Crystal & Symmetry & observed & Functional & Result \\
\hline
monoclinic SrNb2O6 & - & heat capacity 170.2 J/(mol K) (298.15 K) & r2SCAN, quasi-harmonic to first order, at constant pressure, with the electrons' part, if any & heat capacity at constant pressure at 300 K (r2SCAN) 172.8 J/(mol K) \\
tetragonal HfV4Mo5 & P4/mmm, #123 & - & r2SCAN & energy above hull (E_hull) 75 meV/atom; E_coh 5.39 eV atom⁻¹; N(EF) 0.88 per eV per atom; unrenormalized Sommerfeld coefficient γ0 20.7 mJ/(mol K²); mass per unit volume 9.51 g/cm³; DFT+SOC formation energy -0.071 eV atom⁻¹ \\